crystal  symmetry  method  result
Li2RbPS4  I-42m  HSE06+BSE  binding energy E_b of the lowest-energy direct exciton 0.718 eV; n(589 nm) with excitonic effects 2.158
orthorhombic Co1 O6 Pd1 Rh2  Cmmm  r2SCAN+U  spontaneous magnetization 0.14 T; spin polarization of the density of states at the Fermi level 81 %